First-principles data

PtGeTe (space group Pca2$_{1}$, No. 29), gap: HSE06, wavelength: 365, period: 100, width: 30, height: 150
functional: Meep, on PBEsol
wire-grid extinction ratio (ER) at λ = 365 nm: 36.9 dB
wire-grid transmission for the passed polarisation at 365 nm: 68 %

AlGaY (space group P6$_{3}$/mmc, No. 194), gap: HSE06, wavelength: 365, period: 100, width: 30, height: 150
functional: Meep, on PBEsol
wire-grid extinction ratio (ER) at λ = 365 nm: 35.2 dB
wire-grid transmission for the passed polarisation at 365 nm: 66 %

Zr$_{5}$Te$_{4}$ (space group I4/m, No. 87)
functional: Meep, on r2SCAN
wire-grid extinction ratio (ER) at λ = 365 nm: 21.0 dB
wire-grid transmission for the passed polarisation at 365 nm: 66 %

Ir$_{3}$Ba$_{2}$O$_{9}$ (space group I23, No. 197)
functional: Meep, on r2SCAN
wire-grid extinction ratio (ER) at λ = 365 nm: 8.4 dB
wire-grid transmission for the passed polarisation at 365 nm: 74 %

Hf4C3O (space group Cmmm)
functional: Meep, on r2SCAN
wire-grid extinction ratio (ER) at λ = 365 nm: 18.8 dB
wire-grid transmission for the passed polarisation at 365 nm: 67 %

half-Heusler RuZrTe, gap: own, wavelength: 365, period: 100, width: 30, height: 150
functional: Meep, on r2SCAN
wire-grid extinction ratio (ER) at λ = 365 nm: 51.5 dB
wire-grid transmission for the passed polarisation at 365 nm: 59 %

Ta2W3Ge2Si8 (space group I4/mmm)
functional: Meep, on r2SCAN+rVV10
wire-grid extinction ratio (ER) at λ = 365 nm: 65.4 dB

Zr$_{3}$Hf (space group P-6m2, No. 187)
functional: Meep, on r2SCAN
wire-grid extinction ratio (ER) at λ = 365 nm: 28.8 dB
wire-grid transmission for the passed polarisation at 365 nm: 69 %

RhSbSe (space group P2$_{1}$3, No. 198)
functional: Meep, on r2SCAN with the gap of HSE06
wire-grid extinction ratio (ER) at λ = 365 nm: 45.4 dB
wire-grid transmission for the passed polarisation at 365 nm: 61 %

In1 Pr4 Te3 (space group Pm-3m)
functional: Meep, on r2SCAN
wire-grid extinction ratio (ER) at λ = 365 nm: 18.1 dB
wire-grid transmission for the passed polarisation at 365 nm: 69 %

MgYGe (space group I4/mmm, No. 139)
functional: Meep, on r2SCAN
wire-grid extinction ratio (ER) at λ = 365 nm: 32.1 dB
wire-grid transmission for the passed polarisation at 365 nm: 65 %